DFT results

BaIn2Se4 in I422, at 600 K by r2SCAN+rVV10 -> lattice thermal conductivity 0.96 W/(m K), isotopically pure lattice thermal conductivity 0.96 W/(m K), lattice thermal conductivity in 100 nm grains 0.82 W/(m K), lattice thermal diffusivity 0.72 mm²/s, isochoric heat capacity 1.33 MJ/(m³ K), heat capacity weighted anharmonic linewidth percent of frequency 4.9
Rb2MoO3(SeO3) in Pnma, at 300 K by r2SCAN -> lattice thermal conductivity (b) 0.63 W/(m K), lattice thermal conductivity (c) 0.50 W/(m K)
AgNiIrF$_6$ in P$\bar{3}$1c, trigonal, T = 600 K by r2SCAN+U -> lattice thermal conductivity (a) 1.4 W/(m K), lattice thermal conductivity (b) 1.4 W/(m K), lattice thermal conductivity (c) 0.56 W/(m K)
Li$_3$TaO$_4$ in C2/m, monoclinic, T = 300 K by r2SCAN -> lattice thermal conductivity (a) 2.9 W/(m K), lattice thermal conductivity (b) 11 W/(m K), lattice thermal conductivity (c) 4.0 W/(m K)
CaNi$_2$TeO$_6$ in R3, rhombohedral, T = 600 K by r2SCAN+U -> lattice thermal conductivity (a) 3.8 W/(m K), lattice thermal conductivity (b) 3.8 W/(m K), lattice thermal conductivity (c) 3.4 W/(m K)
La$_3$InS$_6$ in P2$_1$2$_1$2, orthorhombic, T = 300 K by r2SCAN -> lattice thermal conductivity 1.6 W/(m K), isotopically pure lattice thermal conductivity 1.6 W/(m K), lattice thermal conductivity in 100 nm grains 1.3 W/(m K), lattice thermal diffusivity 0.98 mm²/s, isochoric heat capacity 1.59 MJ/(m³ K), heat capacity weighted anharmonic linewidth percent of frequency 2.4
CrVS$_3$ in P2$_1$/m, monoclinic, T = 600 K by r2SCAN -> lattice thermal conductivity 5.2 W/(m K), isotopically pure lattice thermal conductivity 5.2 W/(m K), lattice thermal conductivity in 100 nm grains 3.8 W/(m K), lattice thermal diffusivity 2.3 mm²/s, isochoric heat capacity 2.30 MJ/(m³ K), heat capacity weighted anharmonic linewidth percent of frequency 1.9
CaSnRuO6 in P-31c, at 600 K by r2SCAN (remark: metallic, and in good metals electrons carry most of the heat; the lattice part leaves out scattering by electrons, so may be too high) -> lattice thermal conductivity (a) 2.8 W/(m K), lattice thermal conductivity (b) 2.8 W/(m K), lattice thermal conductivity (c) 1.5 W/(m K)